Simulation summary

Compound & Space group & Theory & Result \\
\hline
RaAtBr & Pnma & r2SCAN+rVV10 & volume of the conventional unit cell (Z = 4) 490.6 Å³ \\
CuO & Fm-3m & SevenNet-0 (machine-learned potential) & volume of the conventional unit cell (Z = 4) 76.08 Å³ \\
InAlB2As4 & I-42m & r2SCAN & volume of the conventional unit cell (16 atoms) 306.9 Å³; volume per atom 19.18 Å³ \\
ThCCl & C2/m & r2SCAN+rVV10 & volume of the conventional unit cell (12 atoms) 259.9 Å³ \\
Li$_{2}$CdBr$_{4}$ & Pmn2$_{1}$ & r2SCAN+rVV10 & volume of the conventional unit cell 392.3 Å³; number of atoms in the cell 14 \\
hexagonal elpasolite Cs2NaAlF6 & R-3m & r2SCAN & volume of the conventional unit cell (hexagonal axes) 980.4 Å³; number of formula units Z 6; volume per atom 16.34 Å³ \\
Tl$_{2}$Ir$_{2}$O$_{7}$ (thallium iridate) & P3$_{1}$21 & r2SCAN & volume of the conventional unit cell 805.2 Å³; number of formula units Z 6 \\
Zr$_{2}$InN & P6$_{3}$/mmc & r2SCAN & volume of the conventional unit cell (8 atoms) 139.8 Å³ \\
TaMo2 & P63/mmc & vdW-DF3-opt1 & volume of the conventional unit cell (Z = 4) 201.0 Å³; volume per atom 16.75 Å³ \\
Ti$_{3}$NiAg$_{2}$Al$_{15}$ & Cm & PBEsol & volume of the conventional unit cell 668.2 Å³; number of formula units Z 2 \\
CoPd$_{2}$Pt$_{2}$Ni$_{4}$ & Imm2 & r2SCAN & volume of the conventional unit cell (18 atoms) 232.2 Å³ \\
WTi$_{2}$SiO$_{8}$ & Pm & PBEsol & volume of the conventional unit cell (Z = 1) 119.1 Å³; volume per atom 9.922 Å³ \\
Bi3Se3O & P63/m & r2SCAN & volume of the conventional unit cell (Z = 2) 399.6 Å³ \\
Ba4AsBr5 & Immm & r2SCAN+rVV10 & volume of the conventional unit cell (Z = 2) 791.7 Å³ \\
Lu$_{3}$Cu$_{2}$ZnN & Fd$\bar{3}$m & r2SCAN & volume of the conventional unit cell (Z = 16) 1836 Å³ \\
rocksalt silicon carbide & Fm$\bar{3}$m & PBE+D3(BJ) & volume of the conventional unit cell 65.29 Å³; number of atoms in the cell 8 \\